1. MgSiO3 (space group Cm): r²SCAN enthalpy of formation -2.75 eV per atom [observed: MgSiO3 (enstatite (orthorhombic), Pbca): formation enthalpy -3.2063 eV/atom (298.15 K)]
2. C22H28Cl6O9 (space group R3m): r2SCAN+rVV10 enthalpy of formation -0.33 eV per atom
3. Ru2V5Ta5 (space group Pmma), 2 + 2 superlattice: r2SCAN+SOC (remark: doubtful: it includes the strain energy of another functional's geometry) enthalpy of formation -0.17 eV per atom
4. CrIn2YS6 (space group R3): r²SCAN enthalpy of formation -1.18 eV per atom
5. TaNb2WS8 (space group Imm2): rev-vdW-DF2 enthalpy of formation -1.07 eV per atom
6. ordered Cs0.5Rb0.5RuO4 (space group C2/m): r²SCAN enthalpy of formation -1.21 eV per atom
7. ordered Sr1.5Ca0.5Bi (space group Ibam): r2SCAN+rVV10 enthalpy of formation -0.92 eV per atom
8. LaIr3 (space group R-3m): PBEsol enthalpy of formation -0.48 eV per atom
9. Zn5MgSTe5 (space group Pm): SevenNet-l3i5+D3(BJ) (machine-learned potential) enthalpy of formation -0.53 eV per atom
10. cadmium metatantalate (CdTa2O6) (space group C2/m): RPA@r2SCAN enthalpy of formation -2.66 eV per atom
11. BiPbBa2O6 (space group R-3): r2SCAN+rVV10 enthalpy of formation -2.04 eV per atom
12. Fe2Se3O12 (space group P21/c): PBEsol (remark: not the ground state) enthalpy of formation -0.79 eV per atom
13. Tl2PdClBr3 (space group Amm2): r2SCAN+SOC enthalpy of formation -0.85 eV per atom
14. CoPtNi2 (space group I-4m2): r²SCAN enthalpy of formation -0.09 eV per atom
15. Pd2Ni2TiHf2As4 (space group Pm): r²SCAN enthalpy of formation -0.81 eV per atom
16. CdMg2O3 (space group P-3m1): r²SCAN enthalpy of formation -2.36 eV per atom